First-principles data

According to r2SCAN+U, FeScO3 (space group P63cm) has a magnetic moment of 0.00 μ_B/atom.
At the r2SCAN level, the (0001) surface of TiCrAs2 (space group P-3m1) (ending in half a plane of Cr over As) shows an azimuthally averaged tensile surface stress of -0.2 N/m.
According to r2SCAN, Ti6Mn5Ru (space group Immm) has a site-projected magnetic moment of Ru of 0.24 μ_B.
According to r2SCAN, Mg15Ti (space group No. 187) has a mean atoms-in-molecules (AIM) basin volume for Mg of 18.8 Å^3 and a mean atoms-in-molecules (AIM) basin volume for Ti of 71.9 Å^3.
According to r2SCAN+rVV10 with HSE06 band edges, a trigonal La2O3(0001)/hexagonal InGaO3(0001) stack has a valence band offset E_v(La2O3) − E_v(InGaO3) of 2.02 eV and a conduction band offset E_c(La2O3) − E_c(InGaO3) of 4.00 eV.
According to r2SCAN+rVV10, a fcc Pt(111)/tetragonal NbAs(001) junction has a shortest film–substrate distance of 2.58 Å.
According to r2SCAN+rVV10, CsNaAsCl6 (space group P312) has an electric field gradient (EFG) V_zz at cesium nuclei of -5.87 ×10²¹ V/m², an asymmetry parameter of the electric field gradient at Cs of 0.00, a Cs quadrupolar coupling constant C_Q (absolute value) of 0.487 MHz, a highest Cs NQR frequency of 0.104 MHz, an electric field gradient (EFG) V_zz at sodium nuclei of 0.43 ×10²¹ V/m² and an asymmetry parameter of the electric field gradient at Na of 0.00.
At the r2SCAN+U level, Ca4Mn2Al2O11 (space group No. 69) shows a B/G of 1.89, a longitudinal speed of sound of 8.38 km/s, a shear-wave speed c_s of 4.67 km/s, a Debye-averaged speed of sound of 5.20 km/s, a characteristic Debye temperature Θ of 698 K and a minimum lattice contribution to the thermal conductivity of 2.0 W m⁻¹ K⁻¹.
At the r2SCAN with HSE06 band edges level, a substitutional In impurity at the Sn site (In_Sn) in thoreaulite (SnTa2O6) (under the most favorable growth conditions for the defect) shows a defect formation enthalpy with the Fermi energy at midgap of 0.94 eV.
At the r2SCAN level, Ca2Mg3Sn4 (space group No. 64) shows an ε″ (interband, 3 eV) of 14 and an ε″ (interband, 5 eV) of 4.8.
At the r2SCAN level, PrNi2Sb2 (space group No. 139) shows a colour parameter L* of 75, a CIELAB red-green coordinate a* of 2, a b* (CIELAB color) of 7 and a metric chroma C*_ab of 7.
At the r2SCAN with HSE06 band edges level, P on the In site (P_In) in ordered In0.5Al0.5P (space group No. 122) shows a spectral width of the emission at T = 300 K (h⁺ capture, initial q = 0) of 0.27 eV.